{"compound": "RbNaHfCl₆", "space_group": "P3̄1c", "method": "r2SCAN+rVV10", "heat of formation [eV per atom]": -2.24}
{"compound": "LiAc2TaO6", "space_group": "R-3", "method": "PBE0", "heat of formation [eV per atom]": -3.23}
{"compound": "SiO₂", "space_group": "R3̄", "method": "r2SCAN", "heat of formation [eV per atom]": -3.01, "observed": "SiO2 (chalcedony, P3121): formation enthalpy = -909.11 kJ/mol (298.15 K)"}
{"compound": "InLiS", "space_group": "R3̄m", "method": "r2SCAN", "heat of formation [eV per atom]": -0.53}
{"compound": "NaCoO₂", "space_group": "P6₃mc", "method": "r2SCAN+U", "heat of formation [eV per atom]": -1.51}
{"compound": "Ag2HgSnS3Se", "space_group": "Cm", "method": "AM05", "heat of formation [eV per atom]": -0.20}
{"compound": "Cu₈MnV₇O₃₂", "space_group": "Cm", "method": "r2SCAN+U+rVV10", "heat of formation [eV per atom]": -1.42}
{"compound": "Hf₃Nb₃Pd₄Al₆", "space_group": "Amm2", "method": "PBEsol", "heat of formation [eV per atom]": -0.40}
{"compound": "FeCoGe2", "space_group": "P21", "method": "r2SCAN", "heat of formation [eV per atom]": 0.04}
{"compound": "Sr26PbO27", "space_group": "Fm-3m", "method": "r2SCAN0", "heat of formation [eV per atom]": -2.88}
{"compound": "LuInC3N6", "space_group": "R3", "method": "PET-MAD-S 1.6 (machine-learned potential)", "heat of formation [eV per atom]": -0.47}
{"compound": "SbBr₃", "space_group": "Pnma", "method": "r2SCAN+rVV10", "heat of formation [eV per atom]": -0.66, "observed": "SbBr3 (orthorhombic): formation enthalpy = -259.4 kJ/mol (298 K)"}